r2SCAN+D3(BJ) gives C₅H₄Br₂OS₂ (space group C2/c) a unit-cell volume (56 atoms) of 831.5 Å³.
DFT-r2SCAN gives Pd5Si3 (space group Pbam) a unit-cell volume of 233.1 Å³ and a number of formula units Z of 2.
DFT-r2SCAN gives Gd2SiB (space group Amm2) a unit-cell volume (8 atoms) of 157.4 Å³.
HSE06+D3 gives Au₂Sc (space group I4/mmm) a unit-cell volume of 104.2 Å³ and a number of atoms in the cell of 6.
SevenNet-0 (machine-learned potential) gives SrCeCuO4 (space group I4mm) a unit-cell volume of 185.2 Å³, a number of formula units Z of 2 and a volume per atom of 13.23 Å³.
DFT-PBEsol predicts that Ni₇Zr (space group P6̄m2) has a unit-cell volume of 92.12 Å³ and a number of atoms in the cell of 8.
vdW-DF gives ordered Hf₀.₅Zr₀.₅O₂ (space group Pc) a unit-cell volume of 141.7 Å³, a number of atoms in the cell of 12 and a volume per atom of 11.81 Å³.
EAM (force field) gives Fe5Pt3Pd2 (space group P4/mmm) a unit-cell volume (Z = 1) of 130.2 Å³ and a volume per atom of 13.02 Å³.
DFT-r2SCAN predicts that VMo3Ga2C2 (space group P3m1) has a unit-cell volume (8 atoms) of 102.9 Å³ and a volume per atom of 12.86 Å³.
PET-MAD-S 1.6 (machine-learned potential) predicts that Ta₂SrBaO₆ (space group P4/mmm) has a unit-cell volume of 133.3 Å³ and a number of formula units Z of 1.
DFT-PBE predicts that VUN₂ (space group Pnma) has a unit-cell volume of 183.7 Å³ and a number of formula units Z of 4.
r2SCAN+rVV10 gives C₂H₃K₂O₅P (space group P2₁/c) a unit-cell volume of 624.5 Å³, a number of formula units Z of 4 and a volume per atom of 12.01 Å³.
DFT-HSE06 gives Mo3Al2GaSb3 (space group Fmm2) a unit-cell volume of 606.7 Å³ and a number of atoms in the cell of 36.
MACE-MPA-0 (machine-learned potential) gives TiB₂ (titanium diboride) (space group I4₁/amd) a unit-cell volume (Z = 4) of 101.0 Å³.
DFT-r2SCAN predicts that AlPd₆Ta (space group P6₃/mmc) has a unit-cell volume of 237.1 Å³, a number of formula units Z of 2 and a volume per atom of 14.82 Å³.
DFT-HSE06 gives MgBa₃C₄N₈ (space group R3̄m) a unit-cell volume (hexagonal axes) of 841.5 Å³ and a number of formula units Z of 3.
DFT-r2SCAN gives ZnCa₅O₆ (space group C2/m) a unit-cell volume of 313.7 Å³, a number of atoms in the cell of 24 and a volume per atom of 13.07 Å³.
DFT-r2SCAN predicts that HfWTi2O8 (space group Cmmm) has a unit-cell volume (Z = 2) of 268.0 Å³.
DFT-r2SCAN gives CdLi (space group P6̄m2) a unit-cell volume (Z = 1) of 38.52 Å³.
DFT-r2SCAN predicts that Mn₂NBr (space group R3̄m) has a unit-cell volume (hexagonal axes, Z = 3) of 180.2 Å³.
SevenNet-0 (machine-learned potential) gives Ni₂PtMn (space group Pmm2) a unit-cell volume (8 atoms) of 100.6 Å³.
DFT-PBEsol gives W4Ag (space group I4/m) a unit-cell volume of 159.3 Å³, a number of atoms in the cell of 10 and a volume per atom of 15.93 Å³.
PET-OMat-S (machine-learned potential) gives Ga₂Li₂SeTe₃ (space group C2) a unit-cell volume of 463.4 Å³, a number of atoms in the cell of 16 and a volume per atom of 28.96 Å³.
DFT-PBEsol gives MnYLaKO₅ (space group Imm2) a unit-cell volume of 253.9 Å³, a number of formula units Z of 2 and a volume per atom of 14.11 Å³.
DFT-PBEsol predicts that RuCuAl (space group Imma) has a unit-cell volume of 165.7 Å³ and a number of atoms in the cell of 12.
DFT-PBE gives SnHfMg₄Si₂N₈ (space group P1) a unit-cell volume (Z = 1) of 198.0 Å³ and a volume per atom of 12.37 Å³.
DFT-r2SCAN predicts that MgZr2CN2 (space group P-3m1) has a unit-cell volume (Z = 1) of 72.30 Å³ and a volume per atom of 12.05 Å³.
DFT (LDA) predicts that AlGaIn₂As₄ (space group P4̄m2) has a unit-cell volume (8 atoms) of 198.0 Å³.
r2SCAN+SOC predicts that AgAuF₆ (space group R3̄) has a unit-cell volume (hexagonal axes, 24 atoms) of 406.1 Å³ and a volume per atom of 16.92 Å³.
DFT-PBE gives Co4Nb4Ge7 (space group I4/mmm) a unit-cell volume of 864.0 Å³ and a number of formula units Z of 4.
PET-OMat-S (machine-learned potential) gives GeSi2N4 (space group Pm) a unit-cell volume (Z = 2) of 157.8 Å³ and a volume per atom of 11.27 Å³.
rVV10 predicts that C₈H₁₄O₆Se₂ (space group P1̄) has a unit-cell volume (Z = 1) of 278.3 Å³.